Simulation summary

formula; space group; theory; remark; result
LiPd2B2; I4/mmm, tetragonal; DFT (r2SCAN); -; total magnetic moment per formula unit 0.00 μB
CoAu2Ni2; I4mm, tetragonal; DFT (r2SCAN); another spin order may be lower; magnetic moment 3.01 μB per formula unit
Mn2O(BO3); P21/c, monoclinic; r2SCAN+U; -; magnetic moment 0.00 μB per formula unit
Tl2RuF6; C2/m, monoclinic; DFT (r2SCAN); -; magnetic moment 0.00 μB/formula unit
Lu4FeCo3C4; Pmmm, orthorhombic; DFT-PBEsol; -; M_tot 0.00 μB per formula unit
K3Re2OBr10; I4/mmm; LAK; another spin order may be lower; M_tot 3.00 μB per formula unit
BaCo2V2O8; I41/acd, tetragonal; r2SCAN+U; -; magnetic moment 0.00 μB per formula unit
Ti2NbTc2; R-3m, rhombohedral; DFT (r2SCAN); -; total spin moment 0.00 μB/formula unit
Sc4Co3Ge; P4/mmm; DFT (r2SCAN); another spin order may be lower; M_tot 1.47 μB per formula unit
CrNi2Rh5; I4/mmm, tetragonal; DFT (r2SCAN); -; magnetic moment 0.86 μB/formula unit
Nb2FeNi9; P4/mmm, tetragonal; HISS; -; total spin moment 7.08 μB/formula unit
IrTl2BiO8; Cmmm, orthorhombic; DFT (LDA); doubtful: the smearing may have much effect on the result; magnetic moment 0.00 μB per formula unit